Computed values

Task: estimate the r²SCAN result for Ga₆PAs₅ (No. 156).
Answer: volume of the unit cell 267.8 Å³ and number of formula units Z 1

Task: estimate the r²SCAN result for Y₁₂Pd₆Al (No. 204).
Answer: unit cell volume (Z = 2) 983.8 Å³